Calculated properties

[r²SCAN+rVV10] amorphous S-Si-Te-Sb (23 at.% Si, 10 at.% Te and 5 at.% Sb, balance S) (remark: a learned potential made the glass): harmonic lattice specific heat CV at 500 K = 0.517 kJ/(kg K), harmonic lattice specific heat CV at 600 K = 0.527 kJ/(kg K)
[r²SCAN+rVV10] amorphous Si-Ge-O (cation ratio Si:Ge = 70:30) (remark: a learned potential made the glass; the cells have voids): harmonic lattice specific heat CV at 500 K = 0.816 kJ/(kg K), harmonic lattice specific heat CV at 600 K = 0.866 kJ/(kg K)
[r²SCAN+rVV10] amorphous SiAlHfON (15.2 at.% Si, 11.8 at.% Al, 11 at.% Hf, 45.9 at.% O and 16.1 at.% N) (remark: a learned potential made the glass): harmonic lattice specific heat CV at 500 K = 0.561 kJ/(kg K), harmonic lattice specific heat CV at 600 K = 0.591 kJ/(kg K)
[r2SCAN] Fe-B-Ta glass (26 at.% B and 10 at.% Ta, balance Fe) (remark: a learned potential made the glass): harmonic lattice specific heat CV at 100 K = 0.188 kJ/(kg K), harmonic lattice specific heat CV at 150 K = 0.267 kJ/(kg K), harmonic lattice specific heat CV at 200 K = 0.317 kJ/(kg K), harmonic lattice specific heat CV at 250 K = 0.350 kJ/(kg K), harmonic lattice specific heat CV at 300 K = 0.372 kJ/(kg K), harmonic lattice specific heat CV at 400 K = 0.398 kJ/(kg K)
[r²SCAN+rVV10] amorphous Ti-doped HfO₂ (16 cation % Ti) (remark: a learned potential made the glass): harmonic lattice specific heat CV at 500 K = 0.351 kJ/(kg K), harmonic lattice specific heat CV at 600 K = 0.363 kJ/(kg K)
[r²SCAN+rVV10] amorphous Te-As-Ge (31 at.% As and 22 at.% Ge, balance Te) (remark: a learned potential made the glass): harmonic lattice specific heat CV at 100 K = 0.189 kJ/(kg K), harmonic lattice specific heat CV at 150 K = 0.218 kJ/(kg K), harmonic lattice specific heat CV at 200 K = 0.231 kJ/(kg K), harmonic lattice specific heat CV at 250 K = 0.238 kJ/(kg K), harmonic lattice specific heat CV at 300 K = 0.242 kJ/(kg K), harmonic lattice specific heat CV at 400 K = 0.246 kJ/(kg K)
[r²SCAN+rVV10] amorphous C:H (40 at.% H, 1.812 g/cc) (remark: a learned potential made the glass): harmonic lattice specific heat CV at 100 K = 0.234 kJ/(kg K), harmonic lattice specific heat CV at 150 K = 0.418 kJ/(kg K), harmonic lattice specific heat CV at 200 K = 0.607 kJ/(kg K), harmonic lattice specific heat CV at 250 K = 0.800 kJ/(kg K), harmonic lattice specific heat CV at 300 K = 0.993 kJ/(kg K), harmonic lattice specific heat CV at 400 K = 1.36 kJ/(kg K)
[r²SCAN+rVV10] amorphous zinc tungsten gallium oxide (W/(Zn+W+Ga) = 0.2, Ga/(Zn+W+Ga) = 0.18) (remark: a learned potential made the glass): harmonic lattice specific heat CV at 500 K = 0.488 kJ/(kg K), harmonic lattice specific heat CV at 600 K = 0.504 kJ/(kg K)
[r2SCAN] Zr-Ti-Si glass (33 at.% Ti and 11 at.% Si, balance Zr) (remark: a learned potential made the glass): harmonic lattice specific heat CV at 100 K = 0.227 kJ/(kg K), harmonic lattice specific heat CV at 150 K = 0.284 kJ/(kg K), harmonic lattice specific heat CV at 200 K = 0.312 kJ/(kg K), harmonic lattice specific heat CV at 250 K = 0.326 kJ/(kg K), harmonic lattice specific heat CV at 300 K = 0.335 kJ/(kg K), harmonic lattice specific heat CV at 400 K = 0.344 kJ/(kg K)
[r²SCAN+rVV10] amorphous silicon lanthanum zirconium oxide (La/(Si+La+Zr) = 0.4, Zr/(Si+La+Zr) = 0.06) (remark: a learned potential made the glass): harmonic lattice specific heat CV at 500 K = 0.562 kJ/(kg K), harmonic lattice specific heat CV at 600 K = 0.588 kJ/(kg K)